Calculated properties

Task: estimate the r2SCAN result for HgMg₃B₆O₁₃ [Cmm2].
Answer: density 4.18 g/cm³, energy above competing phases 34 meV/atom and cohesive energy 5.99 eV/atom

Task: estimate the r2SCAN result for glassy Co₆₅Zr₂₀B₁₅ (at.%) (remark: a learned potential made the glass).
Answer: density 7.92 g/cm³

Q: What does r2SCAN give for Cs₂B₁₂I₁₂ [R-3]?
A: The density is 3.80 g/cm³, the energy above competing phases is -167 meV/atom and the cohesive energy is 4.00 eV/atom.

Q: What does r2SCAN+rVV10 give for Ba2BiHgO6 [Fm-3m]?
A: The density is 8.34 g/cm³, the energy above competing phases is 65 meV/atom, the cohesive energy is 4.21 eV/atom and the states at Fermi level is 0.20 per eV per atom.

Task: estimate the a learned potential result for Ge₄₀Si₁₄Te₂₁.₆Se₂₄.₄ glass (at.%).
Answer: density 4.547 g/cm³, number density 34.306 atoms/nm³ and mean coordination 3.119

Q: What does r2SCAN+rVV10 give for Sn2(PO4)F [P21] (no spin)?
A: The density is 4.71 g/cm³ and the cohesive energy is 4.94 eV/atom.

Q: What does r2SCAN give for Pt₁₀Co₈Mn₂B [R-3m]?
A: The density is 14.77 g/cm³, the energy above competing phases is 130 meV/atom, the cohesive energy is 5.28 eV/atom and the states at Fermi level is 0.51 per eV per atom.

Task: estimate the r2SCAN result for glassy Zr₅₂Ni₃₈Mg₁₀ (at.%) (remark: a learned potential made the glass).
Answer: density 6.699 g/cm³, mean coordination 12.19, mean bond length 2.939 Å and formation energy -0.196 eV/atom

Q: What does r2SCAN give for Mo₂Ti₂C₃ [R-3m]?
A: The density is 6.93 g/cm³, the energy above competing phases is 23 meV/atom, the cohesive energy is 6.84 eV/atom and the states at Fermi level is 0.46 per eV per atom.

Task: estimate the r2SCAN+rVV10 result for Te₁₇Se₁₂ [P1].
Answer: density 5.13 g/cm³, energy above competing phases 122 meV/atom and cohesive energy 2.46 eV/atom

Q: What does r2SCAN+rVV10 give for C₅H₄BaN₂O₅ [P-1]?
A: The density is 2.85 g/cm³.

Q: What does r2SCAN+U give for MnInO₅B [P3c1]?
A: The density is 5.42 g/cm³ and the energy above competing phases is 26 meV/atom.

Q: What does r2SCAN+rVV10 give for (In₂O₃)₀.₆₂₆(SnO₂)₀.₂₉₃(ZrO₂)₀.₀₈₁ glass (remark: a learned potential made the glass)?
A: The density is 6.75 g/cm³.

Task: estimate the r2SCAN+rVV10 result for SrCuSbS3 [Pmn21].
Answer: density 4.45 g/cm³, energy above competing phases 1 meV/atom and cohesive energy 4.08 eV/atom

Q: What does r2SCAN give for AuHf [Pmma]?
A: The density is 16.30 g/cm³, the mean distance to the nearest neighbour is 2.888 Å, the lattice constant a is 4.828 Å, the lattice constant b is 3.175 Å, the lattice constant c is 4.989 Å and the mean distance from the Hf site to its 12 nearest neighbours is 3.027 Å.

Task: estimate the r2SCAN+rVV10 result for Hf₃S₅ [C2/m].
Answer: density 7.06 g/cm³, energy above competing phases 6 meV/atom, cohesive energy 6.22 eV/atom and states at Fermi level 0.29 per eV per atom

Task: estimate the r2SCAN result for CrTi3O8 [Pmmm].
Answer: density 4.39 g/cm³, energy above competing phases 43 meV/atom, cohesive energy 6.34 eV/atom and states at Fermi level 0.14 per eV per atom

Task: estimate the r2SCAN+rVV10 result for Ge₄₂Sb₂₇Te₃₁ glass (at.%) (remark: a learned potential made the glass).
Answer: density 5.670 g/cm³, Young's modulus 34.508 GPa, mean coordination 3.197, mean bond length 2.697 Å and formation energy 0.101 eV/atom

Task: estimate the r2SCAN+rVV10 result for SnCePN [R-3m].
Answer: density 5.98 g/cm³, energy above competing phases 90 meV/atom and cohesive energy 5.10 eV/atom

Task: estimate the r2SCAN result for SnZn₃Ti₂ [Pmc2₁].
Answer: density 7.03 g/cm³, energy above competing phases 43 meV/atom, cohesive energy 3.10 eV/atom and states at Fermi level 0.50 per eV per atom

Task: estimate the r2SCAN+rVV10 result for (HfO₂)₀.₆₄₅(ZrO₂)₀.₂₆₂(Al₂O₃)₀.₀₉₃ glass (remark: a learned potential made the glass).
Answer: density 7.742 g/cm³, Young's modulus 163.626 GPa, mean coordination of the cations 6.241, mean bond length 2.077 Å and formation energy -3.640 eV/atom

Q: What does r2SCAN+rVV10 give for Ga₃InMg₄Sb₄Se₄ [Pm]?
A: The density is 4.49 g/cm³, the energy above competing phases is 110 meV/atom and the cohesive energy is 3.29 eV/atom.

Q: What does r2SCAN give for B2 AuMg?
A: The density is 10.50 g/cm³, the cohesive energy is 3.18 eV/atom and the states at Fermi level is 0.266 per eV per atom.

Q: What does r2SCAN give for Ti2NbSn [P42/mmc]?
A: The density is 6.97 g/cm³, the energy above competing phases is 79 meV/atom, the cohesive energy is 5.04 eV/atom and the states at Fermi level is 1.15 per eV per atom.

Task: estimate the PBEsol result for NiBe3 [I4/mmm].
Answer: density 4.30 g/cm³, energy above competing phases 11 meV/atom and states at Fermi level 0.25 per eV per atom

Task: estimate the r2SCAN+rVV10 result for MnCo₃Se₄ [P-3m1].
Answer: density 6.97 g/cm³, energy above competing phases 77 meV/atom, cohesive energy 4.04 eV/atom and states at Fermi level 0.41 per eV per atom

Q: What does PBEsol give for Cu₄MnY₂As₃ [P-4m2]?
A: The density is 7.294 g/cm³, the mean distance to the nearest neighbour is 2.508 Å, the lattice constant a is 3.918 Å, the lattice constant c is 10.55 Å and the mean distance from the Cu site to its first shell of neighbours is 2.439 Å.

Task: estimate the MS2 result for Al₂Pd [Fm-3m].
Answer: density 5.19 g/cm³ and states at Fermi level 0.38 per eV per atom

Task: estimate the r2SCAN result for RuPd₃O₈ [R-3m].
Answer: density 5.75 g/cm³, energy above competing phases 112 meV/atom and cohesive energy 3.98 eV/atom

Q: What does r2SCAN give for Y2GaSb4 [P-4m2]?
A: The density is 6.382 g/cm³, the mean distance to the nearest neighbour is 2.949 Å, the lattice constant a is 4.281 Å, the lattice constant c is 10.43 Å and the mean distance from the Ga site to its 4 nearest neighbours is 2.732 Å.

Q: What does r2SCAN+rVV10 give for Sb₂₂Te₄₀Se₃₈ glass (at.%) (remark: a learned potential made the glass)?
A: The density is 5.469 g/cm³, the Young's modulus is 19.989 GPa, the mean coordination is 2.440, the mean bond length is 2.715 Å and the formation energy is -0.034 eV/atom.

Q: What does r2SCAN+rVV10 give for amorphous Zn59In33Ga8 oxide (remark: a learned potential made the glass)?
A: The density is 6.085 g/cm³, the Young's modulus is 97.997 GPa, the mean coordination of the cations is 4.587, the mean bond length is 2.041 Å and the formation energy is -1.663 eV/atom.